DFT results

r2SCAN meta-GGA gives LaMgGa [P-62m] an exothermicity of the reaction with Mg(s) of 0.02 eV per Mg atom and a relative mass increase Δm/m0 for the first Mg uptake step of 44.3 %.